Computed values

gallium antimonide in No. 221 | LDA | unit cell volume 43.18 Å³ | number of formula units Z 1 | volume per atom 21.59 Å³
Al2 Ga1 Zr1 in No. 69 | HISS | cell volume 277.8 Å³ | number of atoms in the cell 16
Bi1 Li1 Pt1 Rh1 in No. 216 | PBEsol | unit cell volume 261.5 Å³ | number of formula units Z 4
HgTe in F-43m | r²SCAN+rVV10 | volume of the unit cell 278.3 Å³ | number of formula units Z 4